Computed values

We ran DFT-r2SCAN on LiNaS (space group P4/nmm) and found that its ρ_calc is 1.97 g/cm^3, its formation energy with respect to competing phases is -10 meV/atom and its cohesive energy Ec is 3.27 eV atom⁻¹.
When Li (space group Im3̄m) ((001) biaxial strain, ε = +1.6%) is calculated with rev-vdW-DF2, the calculated E_gap is 0.00 eV. Experimentally, unstrained Li (bcc, Im-3m) has a band gap of 0 eV (a metal, no gap).
When TaVN2 (space group P-6m2) is calculated with DFT-r2SCAN (remark: doubtful), the near-Fermi-level density of states (DOS, window half-width ≈ 0.2 eV) is 0.062 states/eV per atom.
We ran DFT-r2SCAN on Li₄TeO₅ (space group P1̄) and found that its ρ_calc is 4.29 g/cm^3, its formation energy with respect to competing phases is -45 meV/atom and its cohesive energy Ec is 4.19 eV atom⁻¹.
We ran r2SCAN+rVV10 on MnCs₂Cl₆ (space group Fm3̄m) and found that its CBM spin splitting is 0.00 eV.
When C₄H₄N₂Br₂ (space group P1̄) is calculated with r2SCAN+D4, the ρ_calc is 2.47 g/cm^3 and the formation energy with respect to competing phases is 331 meV/atom.
We ran DFT-PBEsol on CuLi₃ (space group Pm3̄m) and found that its cell volume per atom is 14.7 Å³ per atom.
When a sheet of 1T-PtSe₂ (space group P3̄m1) (N = 5 layers) is calculated with PBE+D3(BJ), the cleavage energy is 0.74 J/m².
When V₃AsN (space group Cmcm) (spin-restricted) is calculated with DFT-r2SCAN, the cell volume per atom is 11.8 Å³ per atom.
We ran DFT-r2SCAN on Cu₃Al (space group P6̄m2) and found that its near-Fermi-level density of states (DOS, window half-width ≈ 0.2 eV) is 0.203 states/eV per atom, its average electron speed at the Fermi level is 8.886 10⁵ m/s, its intraband plasma frequency ωp (isotropic average) is 6.714 eV, its in-plane Drude plasma frequency is 6.314 eV, its c-axis unscreened plasma energy is 7.450 eV and its (ρλ)_avg over directions is 10.85 10⁻¹⁶ Ω m².
We ran DFT-PBE on Al₂CdSiAs₄ (space group I4̄2m) and found that its E_form is -0.30 eV atom⁻¹.
When Mo₃HgTe₂Se₄ (space group P6̄m2) is calculated with r2SCAN+rVV10, the ρ_calc is 7.30 g/cm^3, the formation energy with respect to competing phases is 50 meV/atom and the cohesive energy Ec is 3.95 eV atom⁻¹.